Computed values

crystal  symmetry  theory  mean linear expansion coefficient α at 300 K [×10⁻⁶ K⁻¹]  macroscopic Grüneisen parameter at 300 K  C$_{p}$ at 300 K [J/(mol K)]  entropy at 298.15 K [J/(mol K)]
FeB4  Pnnm  PBEsol  5.594  1.361  74.65  48.355
alpha-silver gallium oxide (AgGaO2)  R$\bar{3}$m  PBEsol  7.941  1.296  80.64  89.24
CsCl-type CdSr  -  PET-OMAD-S (machine-learned potential)  22.89  1.480  50.72  101.10
Be6Te5O  P31m  PET-OMAD-S (machine-learned potential)  8.177  0.961  241.9  286.1